VRh3 (Pm-3m), (311) surface, 4.5 Å film / DFT-r2SCAN / computed band gap Eg: 0.00 eV
triclinic C38H32Cl4Si2 (P-1) / r2SCAN+rVV10 / average Bader charge of Si: 2.96 e / average Bader charge of Cl: -0.25 e
tetragonal YCu5Te (P4/mmm) / HISS / cell volume per atom: 18.2 A^3/atom
tetragonal ZnSe (I4/m) / DFT-HSE06 / computed band gap Eg: 2.44 eV [measured: ZnSe (F-43m): band gap = 2.8 eV (0 K)]
CaC2-III, holes in the valence band / r2SCAN + spin-orbit coupling / Seebeck coefficient S at T = 600 K and doping concentration 1e+18 cm⁻³: 819 μV K⁻¹ / Seebeck coefficient S at T = 600 K and doping concentration 1e+19 cm⁻³: 620 μV K⁻¹ / Seebeck coefficient S at T = 600 K and doping concentration 1e+20 cm⁻³: 422 μV K⁻¹ / Seebeck coefficient S at T = 600 K and doping concentration 1e+21 cm⁻³: 227 μV K⁻¹
orthorhombic BiScO4 (Cmmm), temperature: 300 / DFT-r2SCAN / c-axis κ_lat at 300 K from first-principles Boltzmann transport (r²SCAN): 33.38 W/(m·K)
α-VO(SO4) (P4/n), start: r²SCAN / spin-polarised G0W0@r2SCAN (with PBEsol+U's spin-orbit coupling added) / G0W0 quasiparticle band gap including spin-orbit coupling (r2SCAN starting point): 3.71 eV / splitting between majority- and minority-spin CBMs in r²SCAN-based G0W0 with spin-orbit interaction: 0.61 eV / onset of unoccupied d states measured from the conduction band bottom (G0W0+SOC, r2SCAN starting point): 0.00 eV
trigonal Ag3CeBi2 (P-3m1) / PBEsol+SOC / N(E) within ~0.2 eV of EF: 1.626 states/eV per atom / max. atomic spin moment ms: 0.833 μ_B / maximum absolute local orbital moment: 0.993 μ_B
ThSi2-type YSi2 (I41/amd), (110) biaxial strain, ε = +1.5% / DFT-r2SCAN / strain component in the direction normal to (110): -0.973 %
Li5B6C6 (P-31m), spin-orbit: if heavy / isotropic Eliashberg theory in r2SCAN / superconducting critical temperature Tc from the isotropic Eliashberg equations: 25.8 K
orthorhombic ordered K0.75Na0.25Br (Cmmm) / r2SCAN+rVV10 / conduction-band density-of-states effective mass: 0.37 m₀ / conduction band effective density of states Nc at 300 K: 5.7e+18 cm^-3 / ΔE to next CB: 1.34 eV / effective mass of holes: 3.0 m₀ / DOS effective mass m*_DOS (holes): 5.0 m₀ / effective density of states in the valence band at 300 K: 2.8e+20 cm^-3
amorphous Hf74Si19Al7 oxide / r2SCAN+rVV10 (remark: a learned potential made the glass) / glass-limit thermal conductivity at 300 K from Cahill's formula: 0.89 W/(m·K) / high-T Cahill-Watson-Pohl minimum thermal conductivity: 0.98 W/(m·K) / longitudinal wave velocity: 4.61 km s⁻¹ / transverse sound velocity: 2.49 km s⁻¹
tetragonal Ca2NiCu4Ga3 (P-4m2) / DFT-r2SCAN / Ga 4p orbital occupancy per atom: 2.8 / centre of gravity of the occupied Ga 4p states with respect to the Fermi energy: -2.63 eV
rhombohedral LiLuS2 (R-3m), (0001) biaxial strain, ε = -1.5% / DFT (LDA) / me*: 0.37 m₀
CsErZnSe3 (Cmcm), Se vacancy, site 8f at 0 0.38 0.56, in the growth that favours it most / r2SCAN+rVV10 with HSE06 band edges (remark: further charges may be stable) / ΔEf(q = +2) with the Fermi energy at the VBM: -0.65 eV / ΔEf(q = +1) with the Fermi energy at the VBM: 0.43 eV / ΔEf(q = 0) with the Fermi energy at the VBM: 1.62 eV
tetragonal Na2Mg2AsSb (P4mm) / DFT-r2SCAN / computed band gap Eg: 1.28 eV
Ge/In0.0625Ga0.9375As0.6875P0.3125 on GaAs(110) / HSE06 + spin-orbit coupling (remark: this method failed a lab check: barrier for electrons) / conduction-band offset (In0.0625Ga0.9375As0.6875P0.3125 minus Ge): 0.064 eV
Fm-3m ZrO2(111) on R-3m SnSb2Te4(0001) / r2SCAN+rVV10 / interface separation energy: 0.40 J/m² / minimum interfacial distance: 2.90 Å / potential step due to the interface dipole: 0.26 eV
orthorhombic BaVN2 (Cmce) / r2SCAN + spin-orbit coupling (remark: The undoped crystal's own electrons and holes change the coefficient by 10 μV/K or more up to 10¹⁸ per cm³ at 300 K, up to 10²⁰ at 600 K and up to 10²¹ at 900 K, and the second set's often at heavier doping and lower temperature too. Those values, of which some even have their sign reversed, hang on the gap, and on giving electrons and holes the same relaxation time. r2SCAN usually makes a gap too narrow) / undoped conductivity σ along lattice vector a divided by scattering time τ at 300 K: 0.011 ×10¹⁸ per Ω m s / undoped conductivity σ along lattice vector a divided by scattering time τ at 600 K: 0.64 ×10¹⁸ per Ω m s / undoped conductivity σ along lattice vector a divided by scattering time τ at 900 K: 3.1 ×10¹⁸ per Ω m s / intrinsic σ/τ along b at 300 K: 0.0065 ×10¹⁸ per Ω m s / intrinsic σ/τ along b at 600 K: 0.35 ×10¹⁸ per Ω m s / intrinsic σ/τ along b at 900 K: 1.3 ×10¹⁸ per Ω m s
orthorhombic MoCo2Rh (Cmcm) / DFT-r2SCAN / electric field gradient (EFG) Vzz at molybdenum nuclei: -3.44 ×10²¹ V/m² / ηQ(Mo): 0.19 / modulus of the molybdenum nuclear quadrupole coupling e²Qq/h: 1.83 MHz / highest Mo NQR frequency: 0.545 MHz / electric field gradient (EFG) Vzz at cobalt nuclei: 2.13 ×10²¹ V/m² / ηQ(Co): 0.97
trigonal SrGeTeO6 (P312), calculated at 600 K / DFT-r2SCAN / a-axis lattice thermal conductivity of a single 100 nm grain: 4.8 W/(m·K) / single-grain lattice thermal conductivity κl (b axis, 100 nm grain): 4.8 W/(m·K) / lattice contribution to the thermal conductivity along c within one grain of size 100 nm: 2.1 W/(m·K)
tetragonal Sr2Ag3InGa4 (P-4m2) / DFT-r2SCAN / Ga 4s orbital occupancy per atom: 1.4 / centre of gravity of the occupied Ga 4s states with respect to the Fermi energy: -6.12 eV / Ga 4p orbital occupancy per atom: 2.5 / centre of gravity of the occupied Ga 4p states with respect to the Fermi energy: -2.41 eV
MgMn(CO3)2 (R-3), (01-12) surface, ending in half a plane of O over half a plane of C2O2, half a plane of O and MgMn / r2SCAN+U / outward displacement of the outermost O atoms relative to the slab centre: -1.74 Å
cubic TaFe4Pd (F-43m) / DFT-r2SCAN / average volume of tantalum atoms by Bader partitioning: 14.4 Å^3 / average volume of iron atoms by Bader partitioning: 11.8 Å^3 / average volume of palladium atoms by Bader partitioning: 17.1 Å^3